AsAuNa$_2$ [#63], neutral gold-site vacancy, 32-atom simulation cell by DFT (PBE) -> theoretical energy gap between occupied and unoccupied states 0.000 eV
AsGaInP [#25], indium-site tin, -1% biaxial strain in the (001) plane ({001} in the parent tetragonal cell), 1/8 doping by DFT (PBEsol) -> theoretical energy gap between occupied and unoccupied states 0.000 eV
BiSbTe$_3$ [#8], neutral bismuth-on-tellurium antisite defect (site 2 of 9), 40-atom simulation cell by PBE+D3(BJ) -> theoretical energy gap between occupied and unoccupied states 0.000 eV